Computed values

| Compound | Space group | Method | Result |
|---|---|---|---|
| monoclinic As2 B3 Ga1 N1 P1 | Cm, no. 8 | PET-OMAD-S+D3(BJ) (machine-learned potential) | cell volume V (Z = 2) 196.0 Å³ |
| trigonal Ga24 La6 Sb29 | P-3m1, no. 164 | DFT (PBEsol) | unit cell volume (Z = 1) 1734 Å³ |
| B2 AuMg | - | r2SCAN meta-GGA | cell volume 35.00 Å³; number of formula units Z 1 |
| orthorhombic Co5 Ta3 Ti3 W1 | Imm2, no. 44 | DFT (PBEsol) | conventional cell volume (24 atoms) 331.4 Å³; volume per atom 13.81 Å³ |
| rhombohedral Ga1 O3 Y1 | R32, no. 155 | DFT (PBEsol) | cell volume (hexagonal axes) 359.2 Å³; number of formula units Z 6 |
| rhombohedral B1 H1 N2 Sr2 | R-3m, no. 166 | PET-MAD-S 1.6 (machine-learned potential) | unit cell volume (hexagonal axes, 18 atoms) 333.0 Å³ |
| tetragonal Ag1 In1 Se2 | P4/mmm, no. 123 | PET-MAD-S 1.6 (machine-learned potential) | conventional cell volume (Z = 1) 89.73 Å³ |
| triclinic ordered Hf₀.₇₅Zr₀.₂₅O₂ | P1, no. 1 | DFT (PBE) | volume of the conventional unit cell 141.1 Å³; number of atoms in the cell 12 |